We ran PBEsol on NiAl (#164) and found that its cell volume V (Z = 2) is 50.50 Å³ and its volume per atom is 12.62 Å³.
We ran r2SCAN0 on CuGd₂BaO₅ (#62) and found that its cell volume V (Z = 4) is 504.0 Å³.
We ran BEEF-vdW on NiCoTe₄ (#10) and found that its cell volume V is 145.4 Å³, its number of formula units Z is 1 and its volume per atom is 24.23 Å³.
We ran LDA on K2OsZnC6N6 (Fm-3m) and found that its cell volume V (Z = 4) is 1140 Å³.
When Sn₂CdTi₂Hf₇ (#123) is calculated with r2SCAN, the cell volume V is 247.6 Å³ and the number of formula units Z is 1.
We ran r2SCAN+rVV10 on PuSrRbCl₆ (#163) and found that its cell volume V (Z = 2) is 621.0 Å³ and its volume per atom is 34.50 Å³.
We ran WC on HfGeSi2O8 (I-4m2) and found that its cell volume V (Z = 2) is 245.1 Å³.
When NbTaLi₂O₆ (#25) is calculated with SevenNet-l3i5 (machine-learned potential), the cell volume V is 129.4 Å³ and the number of formula units Z is 1.